Simulation summary

1. triclinic Hf₂₇Zr₂₆MoN₅₄ [P1̄]: DFT (PBEsol) magnetic moment 0.00 μB/formula unit
2. Ca2TeBr2 [P-3m1]: HSE06+D3 magnetic moment 0.00 μB/formula unit
3. half-Heusler ThPtSn: r2SCAN+rVV10 magnetic moment 0.00 μB/formula unit
4. MgIn2SiN4 [Pmn21]: HSE06 hybrid DFT magnetic moment 0.00 μB/formula unit
5. tetragonal La₄NiTi₂N₇ [P4₂/mmc]: r2SCAN meta-GGA (remark: the magnetic order is undecided) magnetic moment 1.00 μB/formula unit
6. orthorhombic FeCrO₂Br₂ [Pmm2]: r2SCAN+U+rVV10 magnetic moment 3.0 μB/formula unit
7. trigonal CoTi₃S₆ [P3̄1c]: r2SCAN meta-GGA magnetic moment 0.00 μB/formula unit
8. cubic Fe₇InCN [F4̄3m]: PBEsol+SOC (remark: another spin order may be lower) magnetic moment 15.15 μB/formula unit